Within r²SCAN, monoclinic KCdBe$_2$F$_8$ (space group C2/m) is found to have a unit cell volume of 297.8 Å³ and a number of atoms in the cell of 24.
RhPt3Al4 (space group R3) was studied in r²SCAN, where its unit cell volume (hexagonal axes) equals 343.9 Å³ and its number of formula units Z equals 3.
Within r²SCAN, trigonal Sr$_3$Nb$_6$Cl$_2$F$_{18}$ (space group P-3m1) is found to have a volume of the conventional unit cell (Z = 1) of 474.4 Å³.
Within PET-MAD-S 1.6 (machine-learned potential), hexagonal ZrWN$_2$ (space group P-6m2) is found to have a unit cell volume of 50.89 Å³ and a number of atoms in the cell of 4.
cubic LiCrO$_2$ (space group Fd-3m) was studied in r²SCAN, where its cell volume equals 553.0 Å³ and its number of atoms in the cell equals 64.
Within SOGGA, Ta6CN5 (space group P-6m2) is found to have a cell volume V (Z = 1) of 128.2 Å³ and a volume per atom of 10.68 Å³.
hexagonal NaBC (space group P6$_3$/mmc) was studied in r²SCAN, where its cell volume (6 atoms) equals 56.72 Å³.
CsPbSb (space group P63mc) was studied in MACE-MPA-0 (machine-learned potential), where its unit cell volume (Z = 2) equals 268.1 Å³ and its volume per atom equals 44.69 Å³.
Within HISS+SOC, tetragonal MgHg$_4$STe$_4$ (space group I-4m2) is found to have a cell volume V of 642.6 Å³, a number of formula units Z of 2 and a volume per atom of 32.13 Å³.
hexagonal SrPd$_5$ (space group P6/mmm) was studied in r2SCAN+rVV10+SOC, where its cell volume V equals 109.6 Å³ and its number of formula units Z equals 1.
tetragonal KNaTaWO$_6$ (space group P4/mmm) was studied in r²SCAN, where its volume of the unit cell (20 atoms) equals 243.4 Å³.
Within HISS+SOC, KAgO2 (space group C2/c) is found to have a unit cell volume (Z = 4) of 315.4 Å³ and a volume per atom of 19.71 Å³.
Within MEAM (force field), tetragonal PtCu$_2$ (space group I4/mmm) (remark: doubtful: it relaxed to a cell whose proportions differ from the given one's by over 8%) is found to have a unit-cell volume of 77.94 Å³ and a number of atoms in the cell of 6.
Within PET-OMat-S (machine-learned potential), Ti3W3Al2C4 (space group P3m1) is found to have a unit cell volume (Z = 1) of 148.1 Å³.
Within r²SCAN, tetragonal Ca$_2$Sb (space group I4/mmm) is found to have a unit cell volume of 379.2 Å³ and a number of formula units Z of 4.
Within r²SCAN, monoclinic Ba$_2$CdB$_2$O$_6$ (space group C2/m) is found to have a cell volume V of 300.2 Å³ and a number of atoms in the cell of 22.
tetragonal TaPd$_2$In (space group P4/mmm) was studied in r2SCAN+SOC, where its conventional cell volume (Z = 1) equals 69.19 Å³.
Within HSE, tetragonal K$_2$MnCl$_4$Br$_2$ (space group I4/mmm) is found to have a unit-cell volume (18 atoms) of 510.1 Å³.
Within OFR2, orthorhombic Zr$_7$TiC$_2$N$_2$ (space group Imm2) is found to have a volume of the conventional unit cell of 382.8 Å³ and a number of formula units Z of 2.
BaCaZn2Sn2 (space group P-3m1) was studied in r²SCAN (remark: doubtful: it relaxed to a cell whose proportions differ from the given one's by over 8%), where its unit cell volume equals 167.6 Å³ and its number of formula units Z equals 1.
Within r²SCAN, monoclinic Sr$_2$MoO$_5$ (space group P2$_1$/c) is found to have a volume of the unit cell of 545.0 Å³, a number of formula units Z of 4 and a volume per atom of 17.03 Å³.
orthorhombic RbIO$_3$ (space group Pmn2$_1$) was studied in r²SCAN, where its unit-cell volume equals 187.1 Å³ and its number of atoms in the cell equals 10.
tetragonal TaW$_4$Co$_4$ (space group I4/mmm) was studied in r2SCAN+rVV10, where its volume of the unit cell equals 241.5 Å³ and its number of formula units Z equals 2.
Within r²SCAN, hexagonal PdCu$_6$Ge (space group P-6m2) is found to have a conventional cell volume of 98.80 Å³ and a number of atoms in the cell of 8.